First-principles data

compound, space group, functional, remark, result
CaAlGeN3, P21, DFT (r2SCAN), -, total magnetic moment 0.00 μB per formula unit
V4InAlN2, P-6m2, DFT (r2SCAN), -, net magnetic moment 0.00 μB per formula unit
Li4ZnP2, R3m, r2SCAN+rVV10, -, total spin moment 0.00 μB/formula unit
NbMnRuGe, F-43m, DFT (r2SCAN), -, magnetic moment 0.00 μB/formula unit
CsTl2SbF6, No. 146, r2SCAN+rVV10, -, magnetic moment per formula unit 0.00 μB
Zr3SnO8, No. 215, DFT (r2SCAN), -, net magnetic moment 0.00 μB/formula unit
WReSe4, No. 187, rev-vdW-DF2, -, magnetic moment 0.41 μB/formula unit
MnWCr4, No. 51, DFT (r2SCAN), another spin order may be lower, net moment per formula unit 3.32 μB